Simulation summary

Task: estimate the SevenNet-0 (machine-learned potential) result for CaIn2PbBr6 (R3).
Answer: unit cell volume (hexagonal axes) 1129 Å³ and number of atoms in the cell 30

Task: estimate the MACE-MPA-0 (machine-learned potential) result for hexagonal ZnBC (P-6m2).
Answer: volume of the conventional unit cell 34.61 Å³ and number of atoms in the cell 3

Q: What does MACE-MPA-0 (machine-learned potential) give for K (Im-3m)?
A: The unit cell volume (2 atoms) is 149.6 Å³.

Q: What does r²SCAN give for monoclinic Na3LiH8O4Cl4 (C2/m)?
A: The cell volume V is 525.6 Å³ and the number of formula units Z is 2.

Task: estimate the r²SCAN result for hexagonal Ti5Al (P-62m).
Answer: unit cell volume 101.3 Å³ and number of formula units Z 1

Q: What does DFT-LDA give for orthorhombic ordered In0.75Ga0.25Sb (Amm2)?
A: The unit cell volume (16 atoms) is 545.5 Å³.

Q: What does r²SCAN give for orthorhombic Zr2Co2Pb (Cmmm)?
A: The cell volume V (Z = 2) is 182.9 Å³ and the volume per atom is 18.29 Å³.

Q: What does HSE give for tetragonal ScAgS2 (P-421m)?
A: The conventional cell volume is 155.0 Å³ and the number of atoms in the cell is 8.

Task: estimate the MACE-MPA-0 (machine-learned potential) result for monoclinic KO3Cl.
Answer: unit-cell volume 191.4 Å³, number of formula units Z 2 and volume per atom 19.14 Å³

Task: estimate the r²SCAN+U result for tetragonal KNa4F5 (I4/mmm).
Answer: unit cell volume 276.4 Å³ and number of formula units Z 2

Task: estimate the r²SCAN+U result for YU2O6 (Imm2).
Answer: conventional cell volume 235.8 Å³, number of formula units Z 2 and volume per atom 13.10 Å³

Task: estimate the r²SCAN result for orthorhombic ordered HgTe0.25S0.75 (Pmn21).
Answer: unit cell volume (16 atoms) 451.0 Å³

Task: estimate the r²SCAN result for triclinic BiZnO3 (P-1).
Answer: conventional cell volume (Z = 4) 249.2 Å³

Task: estimate the r²SCAN result for Pr2Al3Si (Pmm2).
Answer: cell volume 140.1 Å³ and number of formula units Z 1

Q: What does r²SCAN+rVV10 give for C9H10CuN6O (P-1)?
A: The conventional cell volume (Z = 2) is 511.9 Å³.

Task: estimate the HSE result for hexagonal Ti6InBi (P-6m2).
Answer: volume of the conventional unit cell 144.3 Å³ and number of formula units Z 1

Q: What does r²SCAN give for HfNiSi3 (P2/m)?
A: The unit cell volume (Z = 2) is 146.9 Å³.

Q: What does r²SCAN give for triclinic Tl2W2O7 (P-1)?
A: The conventional cell volume (22 atoms) is 369.2 Å³.

Task: estimate the r²SCAN+U result for Ni3B7O13I (R3c).
Answer: unit cell volume (hexagonal axes) 1326 Å³ and number of formula units Z 6

Task: estimate the optB88-vdW result for orthorhombic SbNbF8 (Cmmm).
Answer: volume of the conventional unit cell (20 atoms) 287.9 Å³

Task: estimate the r²SCAN result for rhombohedral TaCrW2C3 (R3m).
Answer: volume of the conventional unit cell (hexagonal axes) 230.0 Å³ and number of formula units Z 3

Q: What does GGA-PBEsol give for tetragonal RuCo8 (I4/mmm)?
A: The conventional cell volume (18 atoms) is 193.7 Å³.

Task: estimate the HSE result for tetragonal CaCu2Zn2 (I4/mmm).
Answer: volume of the unit cell 182.3 Å³ and number of formula units Z 2

Q: What does r²SCAN0 give for vaterite CaCO3 (C2 model)?
A: The conventional cell volume (60 atoms) is 740.4 Å³.